{"formula": "B4 magnesium oxide", "xc": "r2SCAN", "mean on site force constant (Mg) [N/m]": 220, "mean on site force constant (O) [N/m]": 214}
{"formula": "NiSi2 on BP(001)", "xc": "r²SCAN with HSE06 band edges", "remark": "this method failed a lab check: a barrier's change between two contacts on one III–V crystal; this method failed a lab check: a barrier's change between two nitrides or other such compounds on Si or Ge", "electron barrier [eV]": 1.16, "hole barrier [eV]": 0.78}
{"formula": "YAgNpS4", "sg": "Imma", "xc": "r²SCAN+rVV10 shifted to the HSE06 gap", "refractive index at long wavelengths": 2.46, "electronic permittivity": 6.04, "refractive index at 589 nm": 2.66, "birefringence at long wavelengths": 0.116, "birefringence at 589 nm": 0.197, "onset of direct absorption at 1 per μm [eV]": 2.68}
{"formula": "CsCl-type PdMn", "case": "+1% biaxial strain in the (110) plane", "xc": "HISS", "remark": "not the ground state", "net moment [μB per atom]": 2.44}
{"formula": "NiV2O6 (nickel metavanadate)", "sg": "#12", "xc": "r²SCAN+U", "hole mass (along a) [m_e]": 1.6, "hole mass (along b) [m_e]": 7.2, "hole mass (normal to the ab plane) [m_e]": 19}
{"formula": "In2Al4N5Sb", "sg": "P3m1", "xc": "vdW-DF3-opt2", "volume [Å³ per atom]": 14.7}
{"formula": "Nb7P4", "sg": "C2/m", "case": "(010) surface, ending in Nb7P4 over Nb7P4", "xc": "r2SCAN", "surface energy [J/m²]": 2.37}
{"formula": "AlNaCs2Br5F", "sg": "#107", "xc": "LDA", "mean electron mass [electron masses]": 0.33}
{"formula": "InYNa2O4", "sg": "#10", "xc": "vdW-DF2", "lowest optical phonon at the zone centre (negative if imaginary) [cm⁻¹]": 96.59}
{"formula": "gamma-Ca2SiO4", "sg": "Pnma", "case": "N on O's site, site 4c at 0.41 0.25 0.25", "xc": "HSE06", "zero phonon line (electron capture at charge 0) [eV]": 3.10, "relaxation energy (electron capture at charge 0) [eV]": 1.23, "mean phonon energy (electron capture at charge 0) [meV]": 73, "lower bound on the Huang Rhys factor (electron capture at charge 0)": 16.8, "classical barrier to nonradiative capture (electron capture at charge 0) [eV]": 0.70, "emission peak if radiative (electron capture at charge 0) [eV]": 1.86}
{"formula": "AuIrSr2N", "sg": "#123", "xc": "r2SCAN", "interband ε2 (0.5 eV)": 7.7, "interband ε2 (0.75 eV)": 5.0, "interband ε2 (1 eV)": 11, "interband ε2 (1.25 eV)": 7.9, "interband ε2 (1.5 eV)": 8.7, "interband ε2 (2 eV)": 13}
{"formula": "In2Pd2AgAu", "sg": "#156", "case": "+3% biaxial strain in the (0001) plane", "xc": "rSCAN", "density of states within about 0.2 eV of the Fermi level [states/eV per atom]": 0.360}